When CIrMgNi<sub>2</sub> (space group P4/mmm) is calculated with PET-OMat-S (machine-learned potential), the unit cell volume is 60.21 Å³ and the number of atoms in the cell is 5.
When As<sub>4</sub>CaY<sub>3</sub> (space group P2/c) is calculated with r2SCAN+rVV10, the unit cell volume (16 atoms) is 398.1 Å³.